First-principles data

According to r²SCAN with HSE06 band edges, N on S's site in LaCuTeS (P21/c) (in the growth that favours it most) has an E_form at the VBM (q = 0) of 2.73 eV and an E_form at the VBM (q = -1) of 2.74 eV.
At the r²SCAN with HSE06 band edges level, a P-on-Si antisite defect (PSi) in chalcopyrite magnesium silicon diphosphide (in the growth that favours it most) (remark: further charges may be stable) shows an E_form at the VBM (q = +1) of -0.31 eV and an E_form at the VBM (q = -1) of 3.59 eV.